r²SCAN+U shifted to the HSE06 gap predicts that FeP<sub>2</sub>O<sub>7</sub> (P-1) has a static refractive index n(0) of 1.84, an ε<sub>inf</sub> of 3.40, a RI at 589 nm of 2.09, a long-wavelength Δn of 0.352, a birefringence value (Δn) at λ = 589 nm of 0.798 and a direct optical absorption onset E<sub>onset</sub> at 1 μm⁻¹ of 1.99 eV. r²SCAN+U shifted to the HSE06 gap gives FeB4O7 (P21/m) a static refractive index n(0) of 1.75, an ε<sub>inf</sub> of 3.05, a RI at 589 nm of 1.76, a long-wavelength Δn of 0.031, a birefringence value (Δn) at λ = 589 nm of 0.032 and a V<sub>d</sub> of 81. r²SCAN+U shifted to the HSE06 gap gives Rb<sub>3</sub>FeF<sub>6</sub> (Fm-3m) a static refractive index n(0) of 1.45, an ε<sub>inf</sub> of 2.11, a RI at 589 nm of 1.46, a V<sub>d</sub> of 66, a direct optical absorption onset E<sub>onset</sub> at 1 μm⁻¹ of 6.45 eV and a calculated optical absorption onset relative to E<sub>g</sub> of 1.05 eV. r²SCAN+rVV10 shifted to the HSE06 gap predicts that CaHCl<sub>2</sub> (C2/m) has a static refractive index n(0) of 1.63, an ε<sub>inf</sub> of 2.66, a RI at 589 nm of 1.65, a long-wavelength Δn of 0.052, a birefringence value (Δn) at λ = 589 nm of 0.055 and a V<sub>d</sub> of 49. r²SCAN+U+rVV10 shifted to the HSE06 gap predicts that Cs2SrTiCl6 (Fm-3m) has a static refractive index n(0) of 1.71, an ε<sub>inf</sub> of 2.92, a RI at 589 nm of 1.74, a V<sub>d</sub> of 34, a direct optical absorption onset E<sub>onset</sub> at 1 μm⁻¹ of 2.87 eV and a calculated optical absorption onset relative to E<sub>g</sub> of 0.20 eV. r²SCAN+rVV10 shifted to the HSE06 gap gives Sr2CdSbP (Cmc21) a static refractive index n(0) of 3.05, an ε<sub>inf</sub> of 9.31, a RI at 589 nm of 3.59, a long-wavelength Δn of 0.088, a birefringence value (Δn) at λ = 589 nm of 0.118 and a direct optical absorption onset E<sub>onset</sub> at 1 μm⁻¹ of 1.37 eV. r²SCAN+U shifted to the HSE06 gap gives CsCoPdF<sub>6</sub> (Imma) a static refractive index n(0) of 1.84, an ε<sub>inf</sub> of 3.40, a RI at 589 nm of 2.37, a long-wavelength Δn of 0.221, a birefringence value (Δn) at λ = 589 nm of 0.736 and a direct optical absorption onset E<sub>onset</sub> at 1 μm⁻¹ of 1.98 eV. r²SCAN shifted to the HSE06 gap gives Sr<sub>2</sub>GaRhO<sub>5</sub> (Cmc2<sub>1</sub>) a static refractive index n(0) of 2.13, an ε<sub>inf</sub> of 4.53, a RI at 589 nm of 2.21, a long-wavelength Δn of 0.197, a birefringence value (Δn) at λ = 589 nm of 0.246 and a V<sub>d</sub> of 17. r²SCAN+U shifted to the HSE06 gap gives CsNiTiOF5 (Imma) a static refractive index n(0) of 1.68, an ε<sub>inf</sub> of 2.83, a RI at 589 nm of 1.72, a long-wavelength Δn of 0.247, a birefringence value (Δn) at λ = 589 nm of 0.292 and a V<sub>d</sub> of 27. r²SCAN+rVV10 shifted to the HSE06 gap predicts that C<sub>6</sub>H<sub>5</sub>O<sub>3</sub>N (P2<sub>1</sub>) has a static refractive index n(0) of 1.81, an ε<sub>inf</sub> of 3.26, a RI at 589 nm of 1.87, a long-wavelength Δn of 0.361, a birefringence value (Δn) at λ = 589 nm of 0.406 and a V<sub>d</sub> of 16. r²SCAN shifted to the HSE06 gap predicts that Fr<sub>2</sub>BeH<sub>4</sub> (Pnma) has a static refractive index n(0) of 1.76, an ε<sub>inf</sub> of 3.09, a RI at 589 nm of 1.79, a long-wavelength Δn of 0.001, a birefringence value (Δn) at λ = 589 nm of 0.001 and a V<sub>d</sub> of 29. Measurements on KY3F10 (Fm-3m) find a refractive index of 1.4856 (cubic, at 600 nm, 300 K). r²SCAN shifted to the HSE06 gap gives KY3F10 (Fm-3m) a static refractive index n(0) of 1.50, an ε<sub>inf</sub> of 2.26, a RI at 589 nm of 1.51, a V<sub>d</sub> of 100, a direct optical absorption onset E<sub>onset</sub> at 1 μm⁻¹ of 9.47 eV and a calculated optical absorption onset relative to E<sub>g</sub> of 0.30 eV. r²SCAN shifted to the HSE06 gap + SOC gives LaBi<sub>3</sub>S<sub>6</sub> (P2<sub>1</sub>/m) a static refractive index n(0) of 3.24, an ε<sub>inf</sub> of 10.5, a RI at 589 nm of 3.98, a long-wavelength Δn of 0.085, a birefringence value (Δn) at λ = 589 nm of 0.227 and a direct optical absorption onset E<sub>onset</sub> at 1 μm⁻¹ of 1.53 eV. r²SCAN+rVV10 shifted to the HSE06 gap gives C<sub>3</sub>H<sub>5</sub>F<sub>5</sub>N<sub>2</sub>O<sub>2</sub>V<sub>2</sub> (P2<sub>1</sub>) a static refractive index n(0) of 1.65, an ε<sub>inf</sub> of 2.72, a RI at 589 nm of 1.67, a long-wavelength Δn of 0.266, a birefringence value (Δn) at λ = 589 nm of 0.279 and a V<sub>d</sub> of 48. r²SCAN shifted to the HSE06 gap predicts that K<sub>2</sub>Zr<sub>2</sub>O<sub>5</sub> (Pnna) has a static refractive index n(0) of 1.86, an ε<sub>inf</sub> of 3.47, a RI at 589 nm of 1.89, a long-wavelength Δn of 0.034, a birefringence value (Δn) at λ = 589 nm of 0.037 and a V<sub>d</sub> of 39. r²SCAN+rVV10 shifted to the HSE06 gap gives C<sub>10</sub>H<sub>10</sub>AuClN<sub>2</sub>S<sub>2</sub> (C2/c) a static refractive index n(0) of 1.98, an ε<sub>inf</sub> of 3.93, a RI at 589 nm of 2.10, a long-wavelength Δn of 0.442, a birefringence value (Δn) at λ = 589 nm of 0.582 and a V<sub>d</sub> of 8.8.